Calculated properties

Q: What does r2SCAN give for the (111) surface of Ru$_2$NbIn [Fm$\bar{3}$m] (Ru-terminated, with Nb beneath and, on the other side, In-terminated, with Ru beneath)?
A: The mean surface energy is 2.84 J/m² and the mean tensile surface stress averaged over directions is 3.8 N/m.

Task: estimate the r2SCAN result for the (10$\bar{1}$0) surface of Y$_6$ZnGe$_2$S$_{14}$ [P3] (terminated by a half layer of Zn, with 2 S beneath).
Answer: mean surface energy 0.68 J/m², filled surface states above valence top 0.26 eV and mean tensile surface stress averaged over directions 0.2 N/m

Q: What does r2SCAN give for the (0001) surface of Fe$_2$Si (diiron silicide) [P$\bar{3}$m1] (Si-terminated, with Fe beneath and, on the other side, Fe-terminated, with Si beneath)?
A: The mean surface energy is 1.96 J/m² and the mean tensile surface stress averaged over directions is -1.3 N/m.

Q: What does r2SCAN give for the (103) surface of La$_6$Co$_{13}$Sn [I4/mcm] (Co-terminated, with Co, Co, Co, La, Co, 2 Co, La, LaCo, Sn, LaCo, La, 2 Co, Co, La, Co, Co, Co, Co, Co, La and 3 Co beneath and, on the other side, Co-terminated, with La and 3 Co beneath)?
A: The mean surface energy is 1.40 J/m² and the mean tensile surface stress averaged over directions is 1.1 N/m.

Q: What does r2SCAN give for the (010) surface of Pb$_3$ZrTi$_2$O$_9$ [Pmm2] (PbO-terminated, with TiO$_2$, PbO and TiO$_2$ beneath and, on the other side, ZrO$_2$-terminated, with PbO beneath)?
A: The mean surface energy is 0.83 J/m² and the mean tensile surface stress averaged over directions is 2.4 N/m.

Task: estimate the r2SCAN+rVV10 result for the (010) surface of Ba2SnTe5 [Pnma] (ending in Ba over Te and, on the other side, ending in Te over Te).
Answer: mean surface energy 0.73 J/m² and mean tensile surface stress averaged over directions 1.1 N/m

Task: estimate the r2SCAN result for the (100) surface of Ni$_2$HfGa [Fm$\bar{3}$m] (terminated by 2 Ni, with HfGa beneath and, on the other side, HfGa-terminated, with 2 Ni beneath).
Answer: mean surface energy 2.28 J/m² and mean tensile surface stress averaged over directions 3.4 N/m

Task: estimate the r2SCAN result for the (111) surface of TiRuRhGa [F-43m] (ending in half a plane of Ti over Rh and, on the other side, ending in half a plane of Ti over Ru).
Answer: mean surface energy 2.89 J/m² and mean tensile surface stress averaged over directions 1.3 N/m